At the HSEsol level, Sc2InGaS6 in R3 shows a computed E_g (direct) of 2.457 eV. At the Boltzmann equation in PET-MAD, on a structure that the potential relaxed and DFT didn't level, ordered Ba0.5Sr0.5As in P-62m (temperature: 300) shows a mean lattice thermal conductivity κ_L at 300 K (BTE, machine learning potential) of 2.43 W/mK, a MLIP-BTE lattice thermal conductivity κ_L in the best-conducting direction at 300 K of 2.63 W/mK, a phonon thermal conductivity κ_ph in the direction where it is lowest, from the Boltzmann equation with an ML potential at 300 K of 2.33 W/mK, a max/min LTC anisotropy at 300 K (MLIP-BTE) of 1.13, a directionally averaged lattice thermal conductivity κ_L of the isotopically pure crystal at 300 K from the phonon BTE with an ML potential of 2.44 W/mK and a mean relative phonon linewidth at 300 K (BTE, machine-learning potential) of 1.9 %. At the r²SCAN+rVV10 level, ordered Cs1.5Na0.5Cl in P-3m1 shows a magnetic moment of 0.00 μB/atom. At the r²SCAN+U level, cobalt(III) oxide (Co2O3) in P-1 shows a ρ of 5.78 g cm⁻³ and a formation energy with respect to competing phases of 137 meV atom⁻¹. When Co2O3 (phase not stated) is measured, the density is 5.18 g/cm³ (288 to 298 K). According to r²SCAN+U, Ra2CrNbO6 in Fm-3m has a magnetization of 0.00 T. According to r²SCAN, β-lithium aluminide (+3% [111] uniaxial strain) has a computed E_gap of 0.00 eV. As measured, unstrained LiAl (NaTl type, Fd-3m) has a band gap of 0 eV (metallic, no gap). At the GGA-PBE level, nickel perrhenate (NiRe2O8) in P-3 shows a formation energy per atom of -1.52 eV atom⁻¹. According to r²SCAN, NbRuRhCu in P4mm (on the lattice of NbRuRhAl) has a mean nearest-neighbour distance of 2.634 Å and an average nearest-neighbor distance at the 8-coordinate Cu site of 2.650 Å. According to r²SCAN+rVV10, for the best-conducting or the mean polarisation, Rb2C6H in P-3m1 has a lowest plasmon resonance energy (max-conductivity or avg. polarization) of 2.49 eV. At the r²SCAN level, K2AgAuO4 in Immm shows a ρ of 4.93 g cm⁻³, a formation energy with respect to competing phases of 16 meV atom⁻¹ and a crystal binding energy relative to isolated atoms of 3.25 eV atom⁻¹. According to r²SCAN+rVV10, Na16In4S7 in Cmmm has a ρ of 2.77 g cm⁻³, a formation energy with respect to competing phases of 24 meV atom⁻¹, a crystal binding energy relative to isolated atoms of 2.87 eV atom⁻¹ and a N(E_F) of 0.07 per eV per atom. At the GGA-PBEsol level, KAlTe2 in I4/mcm (+2% (001) biaxial strain, out-of-plane dimension fixed) shows an ε_s of 10.1. At the learned potential, on a structure that it relaxed and DFT didn't level, the (100) Y6NiAl2 surface in Immm shows a hydrogen adsorption energy predicted by a machine-learning interatomic potential on a structure optimised by the potential rather than by DFT of -1.21 eV. According to r²SCAN+D3(BJ), TiNbCP in P4/mmm has a K_0 of 213 GPa. At the r²SCAN+rVV10 level, Ge3Cl4F4 in C2 shows a maximum phonon frequency ω_max at the Gamma point (no NAC) of 590 cm^-1. According to r²SCAN, ThIrIn5 in P4/mmm has a formation energy per atom of -0.45 eV atom⁻¹.